DFT results

According to r2SCAN, the 193Ir Mössbauer spectrum of ScMgZrIr (space group F-43m) has an isomeric shift of iridium referred to Ir metal of 1.48 mm/s and an Ir quadrupole splitting of 0.00 mm/s.
According to r2SCAN, the 193Ir Mössbauer spectrum of La3IrAl3Ge2 (space group P-62m) has an isomeric shift of iridium referred to Ir metal of 0.72 mm/s.
At the r2SCAN level, the 193Ir Mössbauer spectrum of Ir1 Pd1 Ti2 (space group Fm-3m, No. 225) shows an isomeric shift of iridium referred to Ir metal of 2.20 mm/s and an Ir quadrupole splitting of 0.00 mm/s.
According to r2SCAN, the 193Ir Mössbauer spectrum of TiRhIr2 (space group P4/mmm) has an isomeric shift of iridium referred to Ir metal of 0.95 mm/s.
At the r2SCAN level, the 193Ir Mössbauer spectrum of Cu1 Ir2 Rh9 (space group P4/mmm, No. 123) shows an isomeric shift of iridium referred to Ir metal of 0.73 mm/s.
According to r2SCAN, the 193Ir Mössbauer spectrum of La2IrAu (space group R-3m) has an isomeric shift of iridium referred to Ir metal of 3.64 mm/s.
According to r2SCAN, the 193Ir Mössbauer spectrum of Ge1 Ir1 Pt1 (space group F-43m, No. 216) has an isomeric shift of iridium referred to Ir metal of -1.19 mm/s and an Ir quadrupole splitting of 0.00 mm/s.
At the r2SCAN level, the 193Ir Mössbauer spectrum of Ga1 Ir2 Sc3 (space group P4/mmm, No. 123) shows an isomeric shift of iridium referred to Ir metal of 1.17 mm/s.
According to r2SCAN, the 193Ir Mössbauer spectrum of Zr6IrC4 (space group Cmcm) has an isomeric shift of iridium referred to Ir metal of 2.67 mm/s.
According to r2SCAN, the 193Ir Mössbauer spectrum of Ga1 Ir3 Zr2 (space group P63/mmc, No. 194) has an isomeric shift of iridium referred to Ir metal of 0.56 mm/s.
According to r2SCAN, the 193Ir Mössbauer spectrum of Fe1 Ir1 Zn1 (space group Cmcm, No. 63) has an isomeric shift of iridium referred to Ir metal of 0.34 mm/s.
According to r2SCAN, the 193Ir Mössbauer spectrum of Al3 Ir1 Rh2 Zr3 (space group P-62m, No. 189) has an isomeric shift of iridium referred to Ir metal of 1.51 mm/s.
According to r2SCAN, the 193Ir Mössbauer spectrum of Al1 Ir2 La2 (space group Immm, No. 71) has an isomeric shift of iridium referred to Ir metal of 1.48 mm/s.
At the r2SCAN level, the 193Ir Mössbauer spectrum of In1 Ir1 Sr3 (space group Pmmn, No. 59) shows an isomeric shift of iridium referred to Ir metal of 1.92 mm/s.
At the r2SCAN level, the 193Ir Mössbauer spectrum of Ir1 Mo2 Ni6 (space group Fmmm, No. 69) shows an isomeric shift of iridium referred to Ir metal of 1.32 mm/s.
At the r2SCAN level, the 193Ir Mössbauer spectrum of Al2 Cr1 Ir1 (space group Fm-3m, No. 225) shows an isomeric shift of iridium referred to Ir metal of 0.10 mm/s and an Ir quadrupole splitting of 0.00 mm/s.
According to r2SCAN, the 193Ir Mössbauer spectrum of LaNi2Ir (space group R3m) has an isomeric shift of iridium referred to Ir metal of 2.10 mm/s.
At the r2SCAN level, the 193Ir Mössbauer spectrum of Ir1 Rh2 W1 (space group Ama2, No. 40) shows an isomeric shift of iridium referred to Ir metal of 0.80 mm/s.
At the r2SCAN level, the 193Ir Mössbauer spectrum of Cr1 Ir2 Mn1 (space group P4/mmm, No. 123) shows an isomeric shift of iridium referred to Ir metal of 1.01 mm/s.
According to r2SCAN, the 193Ir Mössbauer spectrum of Ca2 Ir1 Rh3 Sn4 (space group P-4m2, No. 115) has an isomeric shift of iridium referred to Ir metal of -0.61 mm/s.
At the r2SCAN level, the 193Ir Mössbauer spectrum of Ir1 Ni1 Rh2 (space group Pmmm, No. 47) shows an isomeric shift of iridium referred to Ir metal of 0.72 mm/s.
At the r2SCAN level, the 193Ir Mössbauer spectrum of Hf1 Ir4 Sc3 (space group I4/mmm, No. 139) shows an isomeric shift of iridium referred to Ir metal of 1.20 mm/s.